First-principles data

orthorhombic cadmium diphosphide, +1% biaxial strain in the (100) plane / HSE / longest Cd bond length in the first coordination shell: 2.635 Å / relative change in the (100) interplanar spacing: -0.813 %
CdHgZn2Te4 (cadmium mercury zinc telluride) [#8], +0.5% biaxial strain in the (001) plane / r²SCAN / longest Cd bond length in the first coordination shell: 2.832 Å / relative change in the (001) interplanar spacing: -0.521 %